When delafossite CuO2Rh (space group R-3m) is calculated with DFT-HSE06, the optical permittivity ε_opt is 6.83, the optical refractive index is 2.61, the Δn is 0.346, the below-gap reflectance is 0.199 and the electronic part of the polarisability (αel) is 7.37 Å³ per formula unit. We ran r2SCAN and r2SCAN+rVV10 on BaCa2Te3 (space group P-3m1) and found that its optical permittivity ε_opt is 5.83, its ε0 − ε∞ is 5.59, its optical refractive index is 2.42, its Δn is 0.021, its below-gap reflectance is 0.172 and its electronic part of the polarisability (αel) is 31.3 Å³ per formula unit. We ran r2SCAN and r2SCAN+rVV10 on Ag3CuIn4Te8 (space group P-4) and found that its optical permittivity ε_opt is 10.4, its ε0 − ε∞ is 2.35, its optical refractive index is 3.23, its Δn is 0.007, its below-gap reflectance is 0.278 and its electronic part of the polarisability (αel) is 94.2 Å³ per formula unit. We ran DFT-HSE06 on Cr2Ge4MgO12 (space group C2) and found that its optical permittivity ε_opt is 3.44, its optical refractive index is 1.85, its Δn is 0.014, its below-gap reflectance is 0.090 and its electronic part of the polarisability (αel) is 23.9 Å³ per formula unit. We ran r2SCAN+U+rVV10 and HSE06 on beta-K2SO4-type rubidium tetrachlorocobaltate and found that its optical permittivity ε_opt is 2.57, its ε0 − ε∞ is 5.30, its optical refractive index is 1.60, its Δn is 0.023, its below-gap reflectance is 0.054 and its electronic part of the polarisability (αel) is 16.8 Å³ per formula unit. When Bi14WO24 (space group P1) is calculated with DFT-r2SCAN, the optical permittivity ε_opt is 5.13, the ε0 − ε∞ is 20.2, the optical refractive index is 2.26, the Δn is 0.022, the below-gap reflectance is 0.150 and the electronic part of the polarisability (αel) is 92.2 Å³ per formula unit. When In4O9Sc2 (space group P-3c1) is calculated with DFT-r2SCAN, the optical permittivity ε_opt is 4.33, the lowest zone-center optical phonon frequency is 76 cm-1, the wavenumber of the highest vibrational mode at the Brillouin zone center with TO–LO splitting is 651 cm-1 and the mean polar phonon frequency is 311 cm-1. We ran r2SCAN+U and HSE06 on α-manganese molybdate and found that its optical permittivity ε_opt is 3.65, its ε0 − ε∞ is 4.81, its optical refractive index is 1.91, its Δn is 0.087, its below-gap reflectance is 0.098 and its electronic part of the polarisability (αel) is 9.66 Å³ per formula unit. Measurements on it find a refractive index of 2.11 (mean index, strongly birefringent).